Calculated properties

Task: estimate the r2SCAN+rVV10 result for orthorhombic AlBr6Tl3 [Cmc21, orthorhombic].
Answer: mean Bader charge (Tl) 0.68 e, mean Bader charge (Al) 2.36 e and mean Bader charge (Br) -0.74 e

Q: What does r2SCAN give for Ti2Ta3Al3 [Pmmm]?
A: The mean Bader charge (Ti) is 1.03 e, the mean Bader charge (Ta) is -0.48 e and the mean Bader charge (Al) is -0.21 e.

Q: What does r2SCAN give for Pd6Cu2Sb [C2/m]?
A: The mean Bader charge (Pd) is -0.21 e, the mean Bader charge (Cu) is 0.27 e and the mean Bader charge (Sb) is 0.69 e.

Q: What does r2SCAN give for Ag8Al3 [C2/m]?
A: The mean Bader charge (Ag) is -0.39 e and the mean Bader charge (Al) is 1.04 e.

Q: What does r2SCAN give for monoclinic O2ScSeY [P21/m, monoclinic]?
A: The mean Bader charge (Y) is 2.15 e, the mean Bader charge (Sc) is 2.03 e, the mean Bader charge (O) is -1.39 e and the mean Bader charge (Se) is -1.40 e.

Q: What does r2SCAN give for monoclinic BiIn2La8 [C2/m, monoclinic]?
A: The mean Bader charge (La) is 0.60 e, the mean Bader charge (In) is -1.57 e and the mean Bader charge (Bi) is -1.62 e.

Q: What does r2SCAN+rVV10 give for tetragonal AtBr7Cs2 [I4/mmm, tetragonal]?
A: The mean Bader charge (Cs) is 0.90 e, the mean Bader charge (At) is 1.02 e and the mean Bader charge (Br) is -0.40 e.

Q: What does r2SCAN give for hexagonal B6TaV2 [P6/mmm, hexagonal]?
A: The mean Bader charge (Ta) is 1.58 e, the mean Bader charge (V) is 1.30 e and the mean Bader charge (B) is -0.70 e.

Q: What does r2SCAN+rVV10 give for orthorhombic Bi3LaSn2 [Pmc21, orthorhombic]?
A: The mean Bader charge (La) is 1.41 e, the mean Bader charge (Sn) is 0.09 e and the mean Bader charge (Bi) is -0.53 e.

Q: What does r2SCAN give for orthorhombic Au4Fr3 [Cmcm, orthorhombic]?
A: The mean Bader charge (Fr) is 0.73 e and the mean Bader charge (Au) is -0.55 e.

Task: estimate the r2SCAN result for orthorhombic Ca2Cu3 [Cmce, orthorhombic].
Answer: mean Bader charge (Ca) 1.29 e and mean Bader charge (Cu) -0.86 e

Q: What does r2SCAN+rVV10 give for orthorhombic Bi2BrClS2 [Pmm2, orthorhombic]?
A: The mean Bader charge (Bi) is 1.50 e, the mean Bader charge (S) is -0.93 e, the mean Bader charge (Br) is -0.52 e and the mean Bader charge (Cl) is -0.62 e.